Computed values

With r2SCAN meta-GGA, we obtain for Be2B2O5 (space group C2) a unit cell volume (Z = 4) of 248.4 Å³.
With optB86b-vdW, we obtain for TiBr2 (space group P63/mmc) a unit cell volume of 135.5 Å³, a number of atoms in the cell of 6 and a volume per atom of 22.59 Å³.